compound	symmetry	system	functional	wavenumber below which modes carry 50% of the heat in a polycrystal with 100 nm grains [cm⁻¹]	wavenumber below which modes carry 90% of the heat in a polycrystal with 100 nm grains [cm⁻¹]
monoclinic La2YScO6	No. 14	at 600 K	DFT-r2SCAN	55	252